We ran r2SCAN on Al₃C₂ [P-3m1, No. 164] and found that its conventional cell volume is 241.8 Å³, its number of atoms in the cell is 20 and its volume per atom is 12.09 Å³.

We ran HISS on LiPd2Cu9 [P-3m1] and found that its conventional cell volume (Z = 1) is 152.0 Å³ and its volume per atom is 12.66 Å³.

We ran r2SCAN on Sr4Mg [I4/mmm] and found that its unit cell volume is 491.4 Å³ and its number of formula units Z is 2.

When Na2SrMgBi2 [P-4m2] is calculated with r2SCAN, the unit cell volume (Z = 1) is 209.1 Å³.